Calculated properties

With r²SCAN, we obtain for RaGa₂ [No. 191] a convex hull distance ΔE_hull of 0.0 meV per atom, a cohesive energy per atom of 2.84 eV per atom, a total density of states (TDOS) at EF of 0.61 per eV per atom, a Sommerfeld parameter γ from the bare DOS at EF of 4.29 mJ/(mol K²), a theoretical density of 6.62 g/cm³ and a ΔEf with SOC of -0.472 eV per atom.
Calculations on LiMgTl [No. 194] with r²SCAN yield a convex hull distance ΔE_hull of 0.0 meV per atom, a cohesive energy per atom of 2.00 eV per atom, a total density of states (TDOS) at EF of 0.31 per eV per atom, a Sommerfeld parameter γ from the bare DOS at EF of 2.19 mJ/(mol K²), a theoretical density of 6.35 g/cm³ and a ΔEf with SOC of -0.246 eV per atom.
Calculations on Sc₆Co₂Pd [No. 71] with r²SCAN yield a convex hull distance ΔE_hull of 39 meV per atom, a cohesive energy per atom of 4.51 eV per atom, a total density of states (TDOS) at EF of 0.90 per eV per atom, a Sommerfeld parameter γ from the bare DOS at EF of 19.17 mJ/(mol K²) and a theoretical density of 4.78 g/cm³.
Calculations on HfTiNb₆ [No. 65] with r²SCAN yield a convex hull distance ΔE_hull of 71 meV per atom, a cohesive energy per atom of 6.14 eV per atom, a total density of states (TDOS) at EF of 1.50 per eV per atom, a Sommerfeld parameter γ from the bare DOS at EF of 28.32 mJ/(mol K²), a theoretical density of 8.89 g/cm³ and a ΔEf with SOC of 0.066 eV per atom.
Calculations on SmAsS [Pnma] with r²SCAN yield a convex hull distance ΔE_hull of 0.0 meV per atom, a total density of states (TDOS) at EF of 0.006 per eV per atom, a Sommerfeld parameter γ from the bare DOS at EF of 0.042 mJ/(mol K²) and a theoretical density of 6.50 g/cm³.
Calculations on V₂MoRh [No. 63] with r²SCAN yield a convex hull distance ΔE_hull of 30 meV per atom, a cohesive energy per atom of 5.38 eV per atom, a total density of states (TDOS) at EF of 0.82 per eV per atom, a Sommerfeld parameter γ from the bare DOS at EF of 7.72 mJ/(mol K²) and a theoretical density of 8.98 g/cm³.
Calculations on BaCuIn₂Sn [No. 107] with r²SCAN yield a convex hull distance ΔE_hull of 9 meV per atom, a cohesive energy per atom of 3.25 eV per atom, a total density of states (TDOS) at EF of 0.35 per eV per atom, a Sommerfeld parameter γ from the bare DOS at EF of 4.10 mJ/(mol K²), a theoretical density of 6.88 g/cm³ and a ΔEf with SOC of -0.459 eV per atom.
Calculations on La₂MgSn₉ [No. 123] with r²SCAN yield a convex hull distance ΔE_hull of 74 meV per atom, a cohesive energy per atom of 3.58 eV per atom, a total density of states (TDOS) at EF of 0.52 per eV per atom, a Sommerfeld parameter γ from the bare DOS at EF of 14.6 mJ/(mol K²), a theoretical density of 7.04 g/cm³ and a ΔEf with SOC of -0.331 eV per atom.
With r²SCAN, we obtain for Co₄AlSe₈ [No. 216] a convex hull distance ΔE_hull of 43 meV per atom, a cohesive energy per atom of 3.71 eV per atom, a total density of states (TDOS) at EF of 0.82 per eV per atom, a Sommerfeld parameter γ from the bare DOS at EF of 25.2 mJ/(mol K²) and a theoretical density of 5.85 g/cm³.
With r²SCAN, we obtain for Cu₆Zn₈Ga [No. 148] a convex hull distance ΔE_hull of 70 meV per atom, a cohesive energy per atom of 2.59 eV per atom, a total density of states (TDOS) at EF of 0.32 per eV per atom, a Sommerfeld parameter γ from the bare DOS at EF of 11.2 mJ/(mol K²) and a theoretical density of 7.60 g/cm³.
Calculations on AgAu₃Zn₅ [No. 193] with r²SCAN yield a convex hull distance ΔE_hull of 10 meV per atom, a cohesive energy per atom of 2.45 eV per atom, a total density of states (TDOS) at EF of 0.18 per eV per atom, a Sommerfeld parameter γ from the bare DOS at EF of 3.87 mJ/(mol K²), a theoretical density of 12.09 g/cm³ and a ΔEf with SOC of -0.185 eV per atom.
With r²SCAN, we obtain for Cu2Au4Zn3 [C2/m] a convex hull distance ΔE_hull of 15 meV per atom, a cohesive energy per atom of 3.03 eV per atom, a total density of states (TDOS) at EF of 0.27 per eV per atom, a Sommerfeld parameter γ from the bare DOS at EF of 5.76 mJ/(mol K²), a theoretical density of 13.71 g/cm³ and a ΔEf with SOC of -0.171 eV per atom.
With r²SCAN, we obtain for LaMg₂Ge [No. 123] a convex hull distance ΔE_hull of 184 meV per atom, a cohesive energy per atom of 3.16 eV per atom, a total density of states (TDOS) at EF of 0.41 per eV per atom, a Sommerfeld parameter γ from the bare DOS at EF of 3.84 mJ/(mol K²) and a theoretical density of 4.35 g/cm³.
With r2SCAN+rVV10, we obtain for Cs₃Sc₂HfTe₆ [No. 12] a convex hull distance ΔE_hull of 27 meV per atom, a cohesive energy per atom of 4.04 eV per atom, a total density of states (TDOS) at EF of 0.43 per eV per atom, a Sommerfeld parameter γ from the bare DOS at EF of 12.1 mJ/(mol K²), a theoretical density of 5.70 g/cm³ and a ΔEf with SOC of -1.332 eV per atom.
With r²SCAN, we obtain for Ga17Al12 [I-43m] a convex hull distance ΔE_hull of 109 meV per atom, a cohesive energy per atom of 3.04 eV per atom, a total density of states (TDOS) at EF of 0.36 per eV per atom, a Sommerfeld parameter γ from the bare DOS at EF of 24.4 mJ/(mol K²) and a theoretical density of 5.00 g/cm³.
With r²SCAN, we obtain for Rh₂ZnIn [No. 123] a convex hull distance ΔE_hull of 0.0 meV per atom, a cohesive energy per atom of 4.19 eV per atom, a total density of states (TDOS) at EF of 0.32 per eV per atom, a Sommerfeld parameter γ from the bare DOS at EF of 3.04 mJ/(mol K²) and a theoretical density of 10.8 g/cm³.
Calculations on Y2MnRu5B2 [P4/mbm] with r²SCAN yield a convex hull distance ΔE_hull of 32 meV per atom, a cohesive energy per atom of 5.93 eV per atom, a total density of states (TDOS) at EF of 0.64 per eV per atom, a Sommerfeld parameter γ from the bare DOS at EF of 15.0 mJ/(mol K²) and a theoretical density of 9.01 g/cm³.
With r²SCAN, we obtain for Ca₂MgAu₄Ga₃ [No. 115] a convex hull distance ΔE_hull of 31 meV per atom, a cohesive energy per atom of 3.43 eV per atom, a total density of states (TDOS) at EF of 0.42 per eV per atom, a Sommerfeld parameter γ from the bare DOS at EF of 9.9 mJ/(mol K²), a theoretical density of 8.83 g/cm³ and a ΔEf with SOC of -0.644 eV per atom.
Calculations on Hf₉Re₄Si [No. 194] with r²SCAN yield a convex hull distance ΔE_hull of 0.0 meV per atom, a cohesive energy per atom of 6.99 eV per atom, a total density of states (TDOS) at EF of 0.61 per eV per atom, a Sommerfeld parameter γ from the bare DOS at EF of 20.3 mJ/(mol K²), a theoretical density of 14.49 g/cm³ and a ΔEf with SOC of -0.416 eV per atom.
With r²SCAN, we obtain for Zr3ZnIn2 [P4/mmm] a convex hull distance ΔE_hull of 22 meV per atom, a cohesive energy per atom of 4.27 eV per atom, a total density of states (TDOS) at EF of 0.59 per eV per atom, a Sommerfeld parameter γ from the bare DOS at EF of 8.40 mJ/(mol K²) and a theoretical density of 7.60 g/cm³.
With r²SCAN, we obtain for Zr4NiRu3 [Pmmm] a convex hull distance ΔE_hull of 50 meV per atom, a cohesive energy per atom of 6.39 eV per atom, a total density of states (TDOS) at EF of 0.36 per eV per atom, a Sommerfeld parameter γ from the bare DOS at EF of 6.80 mJ/(mol K²) and a theoretical density of 8.80 g/cm³.
With r²SCAN, we obtain for Mg₄Au [No. 87] a convex hull distance ΔE_hull of 87 meV per atom, a cohesive energy per atom of 2.31 eV per atom, a total density of states (TDOS) at EF of 0.33 per eV per atom, a Sommerfeld parameter γ from the bare DOS at EF of 3.85 mJ/(mol K²), a theoretical density of 4.82 g/cm³ and a ΔEf with SOC of -0.267 eV per atom.
Calculations on Pr₄CoBr₅ [No. 12] with r2SCAN+rVV10 yield a convex hull distance ΔE_hull of 4 meV per atom, a total density of states (TDOS) at EF of 0.31 per eV per atom, a Sommerfeld parameter γ from the bare DOS at EF of 7.2 mJ/(mol K²), a theoretical density of 5.37 g/cm³ and a total magnetic moment μ_tot excluding 4f electrons of 0.00 μB per formula unit.
Calculations on Ag₃Zn₄Ga [No. 123] with r²SCAN yield a convex hull distance ΔE_hull of 65 meV per atom, a cohesive energy per atom of 2.15 eV per atom, a total density of states (TDOS) at EF of 0.31 per eV per atom, a Sommerfeld parameter γ from the bare DOS at EF of 5.76 mJ/(mol K²) and a theoretical density of 8.67 g/cm³.